When SnScS₂Cl (No. 62) is calculated with GGA-PBE, the magnetic moment is 0.00 μB per formula unit.

When PdV₂TiN (No. 123) is calculated with r²SCAN, the magnetic moment is 0.00 μB per formula unit.

When BaTl₂O₂ (No. 166) is calculated with r2SCAN+U+rVV10, the magnetic moment is 0.00 μB per formula unit.

We ran r²SCAN on Mg₂BiO₄ (No. 227) and found that its magnetic moment is 0.00 μB per formula unit.

We ran rev-vdW-DF2 on tenorite (CuO) and found that its magnetic moment is 0.00 μB per formula unit.

When Gd2Si2B3 (Immm) is calculated with GGA-PBE, the magnetic moment is 14.05 μB per formula unit.

We ran r2SCAN+rVV10 on CeRb₂P₂S₇ (No. 5) and found that its magnetic moment is 1.00 μB per formula unit.

We ran r²SCAN on PdVP₈ (No. 163) and found that its magnetic moment is 1.01 μB per formula unit.

We ran r²SCAN on Cd₄Pt₂Sr (No. 136) and found that its magnetic moment is 0.00 μB per formula unit.

We ran GGA-PBE on B20 FeGe (P213) and found that its magnetic moment is 1.05 μB per formula unit.

We ran r²SCAN on Pd₁₆Ni₂B₃ (No. 12) (remark: the magnetic order is undecided) and found that its magnetic moment is 1.38 μB per formula unit.

When NbFeBa₂O₆ (No. 225) is calculated with PBEsol+SOC (remark: not the ground state), the magnetic moment is 4.92 μB per formula unit.

We ran GGA-PBEsol on Au₃Co₃Fe₂ (No. 99) (remark: another spin order may be lower) and found that its magnetic moment is 10.57 μB per formula unit.

When ZnK₂GeSe₄ (No. 121) is calculated with r²SCAN, the magnetic moment is 0.00 μB per formula unit.

We ran vdW-DF3-opt2 on Cd₂SiTe₄ (No. 82) and found that its magnetic moment is 0.00 μB per formula unit.

When Mn₂Ge (No. 194) is calculated with r²SCAN, the magnetic moment is 0.00 μB per formula unit.